DFT results

According to r²SCAN, Mg2RuGa6 [P-3m1] has a V_zz(Mg) of 1.55 ×10²¹ V/m², an asymmetry parameter of the electric field gradient at Mg of 0.00, a Mg NQCC (absolute value) of 7.46 MHz, a highest ν_NQR(Mg) of 2.24 MHz, a V_zz(Ru) of -5.57 ×10²¹ V/m² and an asymmetry parameter of the electric field gradient at Ru of 0.00.